When LuAuGe in P63mc is calculated with PET-OMat-S (machine-learned potential), the unit cell volume (6 atoms) is 121.6 Å³.
We ran HSE06 on BiPO4 in I41/amd and found that its unit cell volume (Z = 4) is 313.1 Å³.
When PbBi2HfO6 in R3 is calculated with AM05, the unit cell volume (hexagonal axes) is 478.6 Å³, the number of formula units Z is 3 and the volume per atom is 15.95 Å³.
When BeIn2Te4 in I-4 is calculated with r2SCAN+rVV10, the unit cell volume is 442.5 Å³ and the number of atoms in the cell is 14.
When Ag2NaIrH6 in Fm-3m is calculated with PBEsol, the unit cell volume (40 atoms) is 383.8 Å³ and the volume per atom is 9.595 Å³.
When Heusler LiAg2In is calculated with WC, the unit cell volume (16 atoms) is 276.6 Å³.
When BVO4 in I-4 is calculated with PET-OMat-S (machine-learned potential), the unit cell volume (12 atoms) is 181.3 Å³ and the volume per atom is 15.10 Å³.
We ran r2SCAN on Y2PSe in Pmmn and found that its unit cell volume is 187.6 Å³ and its number of formula units Z is 2.